Computed values

When Zr₂CS (zirconium carbosulfide) (R3m) is calculated with r²SCAN, the unit cell volume (hexagonal axes, Z = 3) is 185.9 Å³ and the volume per atom is 15.49 Å³.
When Zr₃Al₃C₅ (P6₃/mmc) is calculated with PBEsol, the unit cell volume is 264.4 Å³ and the number of atoms in the cell is 22.